Computed values

Compound & Space group & Theory & Result \\
\hline
cubic InAuZr & F-43m, No. 216 & DFT-r2SCAN & Froehlich coupling parameter of the electron polaron 0.098; electron-polaron binding energy E_b 2.2 meV; electron polaron effective mass 0.39 mₑ; dimensionless Fröhlich hole–phonon coupling constant 0.184; polaron binding energy for holes 4.2 meV; average ħω_LO 23 meV \\
orthorhombic MgSrO2 & Pnma, No. 62 & DFT-r2SCAN & Froehlich coupling parameter of the electron polaron 2.05; electron-polaron binding energy E_b 126 meV; electron polaron effective mass 0.57 mₑ; dimensionless Fröhlich hole–phonon coupling constant 6.45; average ħω_LO 60 meV \\
BaCa2In6O12 & P-6 & DFT-r2SCAN & Froehlich coupling parameter of the electron polaron 1.44; electron-polaron binding energy E_b 85 meV; electron polaron effective mass 0.36 mₑ; average ħω_LO 58 meV \\
trigonal WGaInO6 & P-31c, No. 163 & DFT-r2SCAN & Froehlich coupling parameter of the electron polaron 3.14; electron-polaron binding energy E_b 219 meV; electron polaron effective mass 3.3 mₑ; average ħω_LO 66 meV \\